DFT results

- BaLaTe4 [C2/m]: r²SCAN+rVV10 volume 36.0 Å³ per atom
- InMoO3 [P-1]: r2SCAN volume 12.2 Å³ per atom
- silver(I) tellurate [Fddd]: r2SCAN (remark: doubtful: it relaxed to a cell whose proportions differ from the given one's by over 8%) volume 15.4 Å³ per atom
- Ti5Mn4Ag [P4/mmm]: r2SCAN volume 14.3 Å³ per atom